{"formula": "Zr4C2PSe", "sg": "P-6m2", "xc": "DFT (r2SCAN)", "unit cell volume [Å³]": 129.3, "number of formula units Z": 1}
{"formula": "fcc titanium", "xc": "EAM (force field)", "unit cell volume (4 atoms) [Å³]": 71.72}
{"formula": "Co-Pt-In compound Co4Pt5In", "sg": "P4/mmm", "xc": "hybrid DFT (HSE06)", "remark": "doubtful: the cell isn't fully relaxed", "unit cell volume [Å³]": 146.4, "number of formula units Z": 1}
{"formula": "triiron phosphide (Fe3P)", "sg": "Fm-3m", "xc": "DFT (r2SCAN)", "unit cell volume [Å³]": 171.2, "number of formula units Z": 4}
{"formula": "RaSr2(O2)3", "sg": "P-1", "xc": "DFT (r2SCAN)", "unit cell volume (9 atoms) [Å³]": 140.0}
{"formula": "V-Mn-Al compound V2Mn3Al", "sg": "P-3m1", "xc": "DFT (r2SCAN)", "unit cell volume [Å³]": 81.30, "number of formula units Z": 1}
{"formula": "BiSbS3", "sg": "C2/m", "xc": "PBE+D3(BJ)", "unit cell volume [Å³]": 479.8, "number of atoms in the cell": 20, "volume per atom [Å³]": 23.99}
{"formula": "Co4HfNbSi4 (cobalt hafnium niobium silicide)", "sg": "Cmmm", "xc": "DFT (r2SCAN)", "unit cell volume (20 atoms) [Å³]": 256.3}
{"formula": "Sr4Hf3O10 (strontium hafnium oxide)", "sg": "I4/mmm", "xc": "DFT (r2SCAN)", "unit cell volume (Z = 2) [Å³]": 492.3}
{"formula": "Y8RuIrSe6 (yttrium ruthenium iridium selenide)", "sg": "Immm", "xc": "DFT (r2SCAN)", "unit cell volume [Å³]": 783.2, "number of formula units Z": 2, "volume per atom [Å³]": 24.47}
{"formula": "LiGeS", "sg": "P-3m1", "xc": "DFT (r2SCAN)", "unit cell volume (Z = 2) [Å³]": 121.1}
{"formula": "SnWO5 (tin tungsten oxide)", "sg": "Pmn2_1", "xc": "DFT (PBE)", "unit cell volume [Å³]": 203.0, "number of formula units Z": 2}
{"formula": "LiF2 (lithium fluoride)", "sg": "P-1", "xc": "PBEsol+D3", "unit cell volume (6 atoms) [Å³]": 65.68, "volume per atom [Å³]": 10.95}
{"formula": "Sr2SnO2Se2", "sg": "C2/m", "xc": "SevenNet-l3i5 (machine-learned potential)", "unit cell volume (14 atoms) [Å³]": 311.6}
{"formula": "Ba-Pd-Ga-Al compound Ba2Pd6GaAl", "sg": "R-3", "xc": "PET-OMat-S (machine-learned potential)", "unit cell volume (hexagonal axes) [Å³]": 664.5, "number of formula units Z": 3}
{"formula": "AlSe", "sg": "Pnnm", "xc": "PET-OMat-S (machine-learned potential)", "unit cell volume (Z = 4) [Å³]": 218.4}
{"formula": "ZrTiN2 (zirconium titanium nitride)", "sg": "P-6m2", "xc": "DFT-LDA", "unit cell volume [Å³]": 41.45, "number of atoms in the cell": 4}
{"formula": "Ba3P3O10Cl", "sg": "Pca2_1", "xc": "DFT (r2SCAN)", "unit cell volume [Å³]": 1136, "number of formula units Z": 4}
{"formula": "V-Rh-Ag compound VRh2Ag", "sg": "Ama2", "xc": "r²SCAN+D3(BJ)-ATM+SOC", "unit cell volume [Å³]": 226.3, "number of formula units Z": 4}
{"formula": "Co2PtNiSi4 (cobalt platinum nickel silicide)", "sg": "Pm", "xc": "DFT (PBEsol)", "unit cell volume (Z = 1) [Å³]": 99.15, "volume per atom [Å³]": 12.39}
{"formula": "Rb4Ni2O7 (rubidium nickel oxide)", "sg": "P-3m1", "xc": "DFT (r2SCAN)", "unit cell volume [Å³]": 236.3, "number of atoms in the cell": 13}
{"formula": "In-Sn compound In3Sn", "sg": "Pm-3m", "xc": "DFT-LDA", "unit cell volume (Z = 1) [Å³]": 99.93}
{"formula": "GdRh2Si2 (gadolinium rhodium silicide)", "sg": "I4/mmm", "xc": "r²SCAN+D4", "unit cell volume [Å³]": 162.6, "number of formula units Z": 2}
{"formula": "Cr2B3O8", "sg": "I2_12_12_1", "xc": "r²SCAN+U", "unit cell volume (52 atoms) [Å³]": 405.1}